Simulation summary

[r²SCAN+U] Zn2NiSeO6 (No. 15): electrons per atom (filled shells, Zn 3d) = 9.9, band centre from the valence band top (filled shells, Zn 3d) = -5.04 eV, electrons per atom (filled shells, Ni 3d) = 8.2, band centre from the valence band top (filled shells, Ni 3d) = -2.58 eV, electrons per atom (filled shells, Se 4p) = 1.4, band centre from the valence band top (filled shells, Se 4p) = -7.27 eV
[r²SCAN+rVV10] Sb2S3 (C2/m): electrons per atom (filled shells, Sb 5s) = 1.9, band centre from the valence band top (filled shells, Sb 5s) = -8.20 eV, electrons per atom (filled shells, Sb 5p) = 2.4, electrons per atom (filled shells, S 3p) = 4.6, band centre from the valence band top (filled shells, S 3p) = -2.66 eV
[r²SCAN] LaPtZn2Al (Imm2): electrons per atom (filled shells, Zn 3d) = 9.9, band centre from the Fermi level (filled shells, Zn 3d) = -7.40 eV, electrons per atom (filled shells, Al 3p) = 2.6, band centre from the Fermi level (filled shells, Al 3p) = -3.00 eV
[r²SCAN+rVV10] Na2CdSnS4 (No. 82): electrons per atom (filled shells, Cd 4d) = 10, band centre from the valence band top (filled shells, Cd 4d) = -7.28 eV, electrons per atom (filled shells, Sn 5s) = 1.1, band centre from the valence band top (filled shells, Sn 5s) = -7.97 eV, electrons per atom (filled shells, Sn 5p) = 2.0, electrons per atom (filled shells, S 3p) = 5.0